First-principles data

LiCr4Mo(CO)20(C2HNF2)3(CN)F2 in P1 by r2SCAN+rVV10 => unit cell volume 904.4 Å³, number of formula units Z 1, volume per atom 13.30 Å³
B1 AgBr by r2SCAN meta-GGA => conventional cell volume (Z = 4) 193.6 Å³, volume per atom 24.20 Å³